DFT results

We ran r²SCAN+U+rVV10 shifted to the HSE06 gap on Pb3VCl8 (C222) and found that its refractive index at 589 nm (along a) is 2.03, its refractive index at 589 nm (along b) is 1.98 and its refractive index at 589 nm (along c) is 2.09. We ran HSE06 on CuN4H12I4 (No. 12) and found that its sizes of the largest moments within atomic spheres (Cu) is 0.71 μB.